DFT results

| crystal | symmetry | case | method | remark | result |
|---|---|---|---|---|---|
| C4H8N2O2 | Pbca | - | r2SCAN+rVV10 | - | electron density of states mass 15 m_e; effective density of conduction states at 300 K 1.4e+21 per cm³; distance to the next conduction band 0.00 eV; hole mass 2.4 m_e; hole density of states mass 2.4 m_e; effective density of valence states at 300 K 9.6e+19 per cm³ |
| ordered Ta0.375Nb0.625N | P-6m2 | P-6m2 ordered phase, 19% dissimilar pairs | DFT-r2SCAN | - | density 10.71 g/cm³; mean distance to the nearest neighbour 2.227 Å; lattice constant a 2.948 Å; lattice constant c 23.06 Å |
| Pb6SiO8 | P6_3mc | - | DFT-r2SCAN | - | energy of formation -1.6 eV/atom |
| La3NiGaS7 | P6_3 | - | r2SCAN and HSE06 | - | strongest infrared line 256 cm-1; strongest infrared line's intensity 1090 km/mol; total infrared intensity 5528 km/mol; highest polar longitudinal frequency 391 cm-1 |
| Sr3Fe2RhO9 | P-3m1 | - | r2SCAN+U | - | electron mass (in the ab plane) 0.86 m_e; electron mass (along c) 21 m_e |
| Li5Ga4 | P-3m1 | - | DFT-PBEsol | - | energy of formation -0.4 eV/atom |
| MgScRhZn (110) surface | F-43m | film thickness 4.5 Å | DFT-r2SCAN | - | density of states within about 0.2 eV of the Fermi level 0.931 states/eV per atom |
| a-Hf12.5Al25O62.5 | - | molybdenum replacing aluminum | DFT-HSE06 | this method missed its lab check; a learned potential made the glass; often inside a band | standard deviation over sites of the vertical level above valence band (charge 0 to -1) 0.27 eV |